DFT (r2SCAN) predicts that SnRuLa (C2/m) has a convex hull distance ΔE_hull of 0.0 meV/atom, an atomisation energy per atom of 5.12 eV per atom, a DOS(EF) of 0.39 per eV per atom, an unenhanced Sommerfeld coefficient γ of 2.76 mJ/(mol K²), a calculated density of 8.22 g cm⁻³ and a formation energy with SOC of -0.626 eV per atom.